Compound	Symmetry	System	Theory	Remark	Result
LaMn₂Al₁₀	Cmcm	-	DFT-r2SCAN	-	bulk elastic modulus 86 GPa
Mg₄Au₃Bi	R-3m	-	MACE-MPA-0 (machine-learned potential)	-	modulus of rigidity (Hill average) 15.63 GPa; E_Hill 42.93 GPa; C11 102.7 GPa; C12 49.17 GPa; C13 37.85 GPa; C33 67.11 GPa
amorphous Al74Na21Si5 oxide	-	-	r²SCAN with HSE06's shift	a learned potential made the glass	calculated Tauc gap 5.348 eV; refractive index at 633 nm 1.597
Sc3Ag2Al7	R-3m	-	DFT-r2SCAN	-	shear modulus of elasticity 64.9 GPa; tensile modulus 160 GPa; Poisson's ratio ν 0.23; crystallographic density Dx 4.19 g/cm³; modulus of hydrostatic compression 98.1 GPa; AU 0.05
Li₃DySb₂	P-3m1	-	DFT-r2SCAN	-	principal component of the electric field gradient at the antimony site 0.63 ×10²¹ V/m²; asymmetry parameter of the electric field gradient at Sb 0.00; modulus of the antimony nuclear quadrupole coupling e²Qq/h 8.32 MHz; highest-frequency Sb NQR line 2.49 MHz
YSc₄Zr	Amm2	-	DFT-r2SCAN	-	interstitial electron count per f.u. 0.37
LuScN₂	R-3m	-	DFT-r2SCAN	-	crystallographic density Dx 8.31 g/cm³; decomposition energy (negative if stable) 25 meV per atom; atomization energy per atom 6.56 eV per atom
Ca₄MgS₅	Immm	-	DFT-r2SCAN	-	ratio of bulk modulus to shear modulus 1.46; longitudinal wave velocity 6.86 km/s; shear-wave speed cs 4.10 km/s; mean acoustic wave velocity 4.54 km/s; θ_Debye 482 K; minimum lattice contribution to the thermal conductivity 1.1 W/(m·K)
alpha-stannous selenide	Pnma	v(Sn), in the growth that favours it most	r²SCAN+rVV10 with HSE06 band edges	further charges may be stable	defect formation energy of the +2 charge state for EF at the valence band edge 1.66 eV; defect formation energy of the +1 charge state for EF at the valence band edge 2.21 eV; defect formation energy of the 0 charge state for EF at the valence band edge 1.57 eV; defect formation energy of the -2 charge state for EF at the valence band edge 1.69 eV
wurtzite gallium mononitride	P6₃mc	Sr(Ga), in the growth that favours it most	r²SCAN with HSE06 band edges	further charges may be stable	defect formation energy E^f for a mid-gap Fermi level 3.82 eV
TaPd	P4/nmm	+1.6% uniaxial strain along [100], other dimensions held	EAM (force field)	-	energy difference ΔE with respect to the unstrained lattice 2.680 meV per atom; tension-positive uniaxial stress 3.117 GPa
Mn₂FeO₃	P2	-	r²SCAN+U	-	site magnetic moment (max.) 4.24 μ_B; Js 0.00 T; energy gain of the FM state over the most stable alternative spin configuration -56 meV per magnetic atom
SrCu₂(SeO₃)₂Cl₂(001) slab	P2₁	outermost layer Cu, subsurface SeO₂Cl, from the bulk band edges	DFT-HSE06	-	surface ionisation energy 8.0 eV
In4SeS5	Pmmn	-	r²SCAN+rVV10	-	net spin moment 0.0 μB per atom
BaYAuTe₃	C2/m	-	r²SCAN+rVV10	-	ΔE_hull 89 meV per atom; atomization energy per atom 4.35 eV per atom; crystallographic density Dx 6.85 g/cm³; energy of formation including the spin-orbit interaction -1.350 eV per atom
Ti3Mn2Co	P4/mmm	-	DFT-r2SCAN	-	site-resolved magnetic moment (Mn) 1.35 μ_B; site-resolved magnetic moment (Co) -1.02 μ_B
Hg₂Mg₄SeTe₅	P3m1	+0.8% uniaxial strain along [11-20]	r²SCANh	-	calculated minimum direct energy gap 0.732 eV
ScAu₃(001) slab	Pmmn	5.0 Å film	DFT-HSE06	doubtful	electronic DOS in a window of about ±0.2 eV centered on the Fermi energy 0.285 states/eV per atom
ordered PdGe₀.₅Si₀.₅	P2₁	on the lattice of Ni2GeSi	DFT-HSE06	-	electronic DOS in a window of about ±0.2 eV centered on the Fermi energy 0.188 states/eV per atom
DyCuCd	P-62m	-	DFT-r2SCAN	-	ρ (I ∥ a) at room temperature 30 μΩ·cm; electrical resistivity along the c axis at room temperature 17 μΩ·cm
sillenite Bi₁₂SiO₂₀ (110) covered by orthorhombic VB (001)	-	-	r²SCAN+rVV10	-	d_min (film–substrate) 1.41 Å; interface dipole 0.63 eV
Nb₂Se₉	C2/c	-	r²SCAN+rVV10 shifted to the HSE06 gap	-	refractive index for 589 nm light polarised parallel to the b-axis 3.08; n (λ = 589 nm, E nearly ⊥ bc) 3.30; refractive index at 589 nm at 4° to the c axis 4.63
Cs₂Sr₂BiSb	P4mm	-	r²SCAN+rVV10	-	modulus of the bismuth nuclear quadrupole coupling e²Qq/h 99.2 MHz; highest-frequency Bi NQR line 16.5 MHz; principal component of the electric field gradient at the antimony site 3.57 ×10²¹ V/m²; asymmetry parameter of the electric field gradient at Sb 0.00; modulus of the antimony nuclear quadrupole coupling e²Qq/h 46.8 MHz; highest-frequency Sb NQR line 14.1 MHz
Sc₄GeSe₃	I4/mmm	-	DFT-r2SCAN	-	electronic density of states at the Fermi level N(EF) 0.41 per eV per atom
SrCa₂Cu₉	R-3m	-	DFT-r2SCAN	-	L* (CIELAB colour) 82; colour parameter a* 4; CIELAB b* 6; C* value in CIELAB color space 8
RaSc₂O₄	P2₁	-	DFT-HSE06	-	volume per atom 19 A^3/atom
BaErCuS₃	Cmcm	-	DFT-r2SCAN	-	total (electronic + ionic) dielectric constant 14
GdYbSe₃	Cmcm	-	r²SCAN+rVV10	-	net spin moment 0.0 μB per atom
BaSr₂Al₄	Immm	-	DFT-r2SCAN	-	ε2^inter(0.5 eV) 29; ε2^inter(0.75 eV) 21; ε2^inter(1 eV) 22; ε2^inter(1.25 eV) 22; ε2^inter(1.5 eV) 20; ε2^inter(2 eV) 9.0
Rh₂Zn₃	P4/m	-	DFT-r2SCAN	-	ε2^inter(0.5 eV) 43; ε2^inter(0.75 eV) 27; ε2^inter(1 eV) 27; ε2^inter(1.25 eV) 28; ε2^inter(1.5 eV) 25; ε2^inter(2 eV) 19
SrMg₂VF₈	Cmmm	-	r²SCAN+U	-	electron effective mass me* along the c direction 0.55 m0; effective mass of electrons along the crystallographic b axis 0.55 m0; electron effective mass along the a axis 0.56 m0
La₃BS₆	Cmc2₁	-	DFT-r2SCAN	-	C11 99.0 GPa; C12 42.6 GPa; C13 46.6 GPa; C22 90.7 GPa; C23 39.1 GPa; C33 115 GPa